First-principles data

At the HSE06@PBE level, a 2D sheet of trigonal In2SeS (space group P3m1, #156) (thickness 1 layer) (remark: doubtful) shows a valence band maximum below the vacuum level of 6.8 eV.

At the a learned potential, quasi-harmonic to first order, on a structure that the potential relaxed and DFT didn't level, tetragonal ZnPd5Mg2B2 (space group P4/mbm, #127) shows an αL (directional avg., 300 K, ML potential) of 13.1 ×10⁻⁶ K⁻¹, a mean linear thermal expansion coefficient from 300 to 1000 K predicted by a machine-learning potential of 14.0 ×10⁻⁶ K⁻¹, an average Grüneisen parameter at room temperature from a machine-learning potential of 2.10, a thermal pressure coefficient αK_T at room temperature (MLIP) of 5.88 MPa/K, a linear thermal expansion coefficient along the a axis at room temperature from a machine-learning potential of 17.1 ×10⁻⁶ K⁻¹ and a linear thermal expansion coefficient along the b axis at room temperature from a machine-learned potential of 17.1 ×10⁻⁶ K⁻¹.

At the r2SCAN+U level, LiLaO2 (space group P4/mmm) shows a formation energy from the elements of -3.0 eV/atom.

Experimentally, TiZrO4 (Pbcn) has a formation enthalpy of -2024.1 kJ/mol (298 K). At the DFT (PBEsol) level, tetragonal TiZrO4 (space group P-4m2, #115) shows a formation energy from the elements of -3.2 eV/atom.